Simulation summary

| Crystal | Case | Functional | Basal-plane resistivity scaling figure of merit (ρ0λ) [10⁻¹⁶ Ω m²] | ρ × λ parallel to the c axis [10⁻¹⁶ Ω m²] | Total energy per atom referenced to zero strain [meV per atom] | Mean in-plane stress (negative in compression) [GPa] |
|---|---|---|---|---|---|---|
| rock-salt zirconium nitride | +3% (111) biaxial strain, out-of-plane dimension fixed | TM | 7.003 | 7.062 | 36.33 | 15.53 |